Calculated properties

Q: What does r²SCAN+rVV10 give for a-Hf0.48Y0.25La0.18Al0.09O1.74 (remark: a learned potential made the glass)?
A: The harmonic c_V at 100 K is 0.141 J/g·K, the harmonic c_V at 150 K is 0.209 J/g·K, the harmonic c_V at 200 K is 0.261 J/g·K, the harmonic c_V at 250 K is 0.298 J/g·K, the harmonic c_V at 300 K is 0.325 J/g·K and the harmonic c_V at 400 K is 0.359 J/g·K.

Task: estimate the r²SCAN+rVV10 result for a-Al0.82Si0.18O1.59 (remark: a learned potential made the glass).
Answer: harmonic c_V at 500 K 1.01 J/g·K and harmonic c_V at 600 K 1.06 J/g·K

Task: estimate the r²SCAN+rVV10 result for a-B0.66K0.18Si0.16O1.4 (remark: a learned potential made the glass).
Answer: harmonic c_V at 100 K 0.347 J/g·K, harmonic c_V at 150 K 0.486 J/g·K, harmonic c_V at 200 K 0.609 J/g·K, harmonic c_V at 250 K 0.718 J/g·K, harmonic c_V at 300 K 0.813 J/g·K and harmonic c_V at 400 K 0.969 J/g·K

Q: What does r²SCAN+rVV10 give for a-Hf0.48Ba0.4Ti0.12O1.6 (remark: a learned potential made the glass)?
A: The harmonic c_V at 500 K is 0.344 J/g·K and the harmonic c_V at 600 K is 0.354 J/g·K.

Q: What does r²SCAN+rVV10 give for a-Zr0.54Hf0.27Ti0.19O2 (remark: a learned potential made the glass)?
A: The harmonic c_V at 500 K is 0.481 J/g·K and the harmonic c_V at 600 K is 0.497 J/g·K.

Q: What does r²SCAN+rVV10 give for a-Al0.42Hf0.36Y0.22O1.68 (remark: a learned potential made the glass)?
A: The harmonic c_V at 500 K is 0.479 J/g·K and the harmonic c_V at 600 K is 0.498 J/g·K.

Q: What does r²SCAN+rVV10 give for a-Al0.67Y0.33O1.5 (remark: a learned potential made the glass)?
A: The harmonic c_V at 500 K is 0.750 J/g·K and the harmonic c_V at 600 K is 0.783 J/g·K.

Task: estimate the r2SCAN meta-GGA result for amorphous Co60Si20Zr12Mo8 (remark: a learned potential made the glass).
Answer: harmonic c_V at 500 K 0.403 J/g·K and harmonic c_V at 600 K 0.408 J/g·K

Q: What does r²SCAN+rVV10 give for a-Hf0.71Al0.19Zr0.1O1.905 (remark: a learned potential made the glass)?
A: The harmonic c_V at 500 K is 0.372 J/g·K and the harmonic c_V at 600 K is 0.386 J/g·K.

Q: What does r²SCAN+rVV10 give for amorphous Ge25Se50Te25 (remark: a learned potential made the glass)?
A: The harmonic c_V at 100 K is 0.198 J/g·K, the harmonic c_V at 150 K is 0.233 J/g·K, the harmonic c_V at 200 K is 0.250 J/g·K, the harmonic c_V at 250 K is 0.260 J/g·K, the harmonic c_V at 300 K is 0.265 J/g·K and the harmonic c_V at 400 K is 0.271 J/g·K.

Q: What does r²SCAN+rVV10 give for amorphous Ti–Zr–O (28 at.% Ti, 5.3 at.% Zr and 66.7 at.% O) (remark: a learned potential made the glass)?
A: The harmonic c_V at 500 K is 0.758 J/g·K and the harmonic c_V at 600 K is 0.787 J/g·K.

Q: What does r²SCAN+rVV10 give for amorphous Ge24Se65Te11 (remark: a learned potential made the glass)?
A: The harmonic c_V at 100 K is 0.208 J/g·K, the harmonic c_V at 150 K is 0.248 J/g·K, the harmonic c_V at 200 K is 0.268 J/g·K, the harmonic c_V at 250 K is 0.279 J/g·K, the harmonic c_V at 300 K is 0.285 J/g·K and the harmonic c_V at 400 K is 0.292 J/g·K.

Q: What does r²SCAN+rVV10 give for a-Nb0.78La0.22O2.28 (remark: a learned potential made the glass)?
A: The harmonic c_V at 100 K is 0.191 J/g·K, the harmonic c_V at 150 K is 0.283 J/g·K, the harmonic c_V at 200 K is 0.352 J/g·K, the harmonic c_V at 250 K is 0.404 J/g·K, the harmonic c_V at 300 K is 0.442 J/g·K and the harmonic c_V at 400 K is 0.491 J/g·K.

Task: estimate the r²SCAN+rVV10 result for a-In0.72Zn0.17Al0.11O1.415 (remark: a learned potential made the glass).
Answer: harmonic c_V at 100 K 0.177 J/g·K, harmonic c_V at 150 K 0.257 J/g·K, harmonic c_V at 200 K 0.318 J/g·K, harmonic c_V at 250 K 0.363 J/g·K, harmonic c_V at 300 K 0.395 J/g·K and harmonic c_V at 400 K 0.435 J/g·K

Q: What does r2SCAN meta-GGA give for Co12Pd18W70 amorphous alloy (remark: a learned potential made the glass; some cells are partly ordered)?
A: The harmonic c_V at 500 K is 0.158 J/g·K and the harmonic c_V at 600 K is 0.159 J/g·K.